DFT results

| compound | system | theory | max. power factor/τ (T = 300 K) [×10¹⁰ W/(m K² s)] | max. power factor/τ (T = 600 K) [×10¹⁰ W/(m K² s)] | max. power factor/τ (T = 900 K) [×10¹⁰ W/(m K² s)] |
|---|---|---|---|---|---|
| 1T-ZrS₂ | conduction electrons | HSE06 + SOC | 25 | 69 | 110 |